Au4GaBi2Sb (space group P2/m) by r2SCAN → Re εr at 633 nm wavelength -27, imaginary relative permittivity (2nk) at 633 nm 22
NaAuP (space group C2/m) by r2SCAN → Re εr at 633 nm wavelength 10, imaginary relative permittivity (2nk) at 633 nm 8.5
MnPtAl (space group P63/mmc) by r2SCAN → Re εr at 633 nm wavelength -4.4, imaginary relative permittivity (2nk) at 633 nm 18
La3IrIn3Ge2 (space group P-62m) by r2SCAN → Re εr at 633 nm wavelength 7.1, imaginary relative permittivity (2nk) at 633 nm 23
PdCuGa5 (space group C2/c) by r2SCAN → Re εr at 633 nm wavelength -18, imaginary relative permittivity (2nk) at 633 nm 34
Ni3InSn5 (space group P6/mmm) by r2SCAN → Re εr at 633 nm wavelength -17, imaginary relative permittivity (2nk) at 633 nm 23
Mn4Co3Ni (space group P4/mmm) by r2SCAN → Re εr at 633 nm wavelength 7.1, imaginary relative permittivity (2nk) at 633 nm 16
Li2Pd (space group P6/mmm) by r2SCAN → Re εr at 633 nm wavelength 0.13, imaginary relative permittivity (2nk) at 633 nm 15